InAsS3 (space group Pnma), (101) surface, ending in As over S and S, from the bulk band edges | HSE06 | E_vac − E_CBM: 4.1 eV
SrCrF4 (space group I4/mcm), (101) surface, ending in F over Sr, from the bulk band edges | r²SCAN+U | E_vac − E_CBM: 0.6 eV
Cu2BiO4 (211) surface (space group I4_1/a), O termination above Cu, from the bulk band edges | HSE06 | E_vac − E_CBM: 5.0 eV
AgLaOS (101) surface (space group P4/nmm), S termination above AgO, from the bulk band edges | HSE06 | E_vac − E_CBM: 3.4 eV
GeNF (010) surface (space group Cmc2_1), F termination above Ge, from the bulk band edges | r²SCAN+rVV10 | E_vac − E_CBM: 5.7 eV
Mg6GeO8 (100) surface (space group Fm-3m), Mg2GeO4 termination above O, from the bulk band edges | HSE06 | E_vac − E_CBM: 0.9 eV
ZnFeAlO4 (space group Imma), (001) surface, ending in half a plane of Al2O4 over Zn, from the bulk band edges | r²SCAN+U | E_vac − E_CBM: 6.3 eV
AlIn2As3 (116) surface (space group I-4m2), AlIn2As3 termination above AlIn2As3, from the bulk band edges | r²SCAN+rVV10 | E_vac − E_CBM: 4.4 eV
Mn3SrTl4F12 (100) surface (space group Im-3m), SrMn3F8 termination above F, from the bulk band edges | HSE06 | E_vac − E_CBM: 1.5 eV
hexagonal WSi2 (10-10) surface (space group P6_222), W termination above 2 Si, from the bulk band edges | r2SCAN | E_vac − E_CBM: 3.9 eV
RhSr2F7 (10-2) surface (space group P2_1/c), F termination above 2 F, F and F, from the bulk band edges | HSE06 | E_vac − E_CBM: 3.5 eV
BiTeO3I (100) surface (space group P2_1/c), I termination above Te, from the bulk band edges | HSE06 | E_vac − E_CBM: 3.5 eV